{"formula": "ThSc3Ru4", "sg": "R-3m", "xc": "r2SCAN", "wavelength (dip in reflectance) [nm]": 420, "reflectance (dip in reflectance) [%]": 45}
{"formula": "La2Ga6Sn", "sg": "P-3m1", "xc": "r2SCAN", "wavelength (dip in reflectance) [nm]": 460, "reflectance (dip in reflectance) [%]": 61}
{"formula": "Ni4Al3Ge", "sg": "R3", "xc": "r2SCAN", "wavelength (dip in reflectance) [nm]": 740, "reflectance (dip in reflectance) [%]": 46}
{"formula": "Mg2TiGa", "sg": "P4/mmm", "xc": "r2SCAN", "wavelength (dip in reflectance) [nm]": 390, "reflectance (dip in reflectance) [%]": 43}